Computed values

DyPtAu (I4mm) by r2SCAN meta-GGA -> volume 19.9 Å³/atom
MgZn2SeTe2 (Imm2) by PET-OMAD-S+D3(BJ) (machine-learned potential) -> volume 26.5 Å³/atom
amorphous Si60Sr40 oxide by a learned potential -> mass density (ρ) 3.284 g/cm3, atomic density (N) 66.353 atoms/nm³, mean cationic coordination number 5.149
ordered Ga0.75Al0.25As (P3m1), (11-20) facet, 4.0 Å film by DFT (PBEsol) -> VBM depth below vacuum 5.60 eV
Cs2HfGe3O9 (P2_12_12_1) by r2SCANh -> volume 18.8 Å³/atom
VxLu1−xB2 (x = 0.5) (P6/mmm), statistically disordered mixed crystal by r2SCAN meta-GGA -> E_mix 48.1 meV atom⁻¹, symmetric Margules parameter W 0.577 eV per shared site, calculated density 8.00 g/cm3, volume in excess of the Vegard's law prediction -0.4 %
SnS (P2_13) by a fit to the RPA's screening (on r2SCAN's bands) -> range-separation parameter 1.20 Å⁻¹
Cs2ZnGe3Se8 (P2_12_12_1) by optB86b-vdW -> calculated minimum vertical gap between the valence and conduction bands 1.18 eV [expt.: band gap = 2.31 eV (orthorhombic)]